Simulation summary

Task: estimate the r²SCAN result for wurtzite-derived Zn$_{2}$PN$_{3}$ (+2% axial strain in the [100] direction).
Answer: d$_{max}$ from P to its first coordination shell 1.721 Å and average lateral strain -0.507 %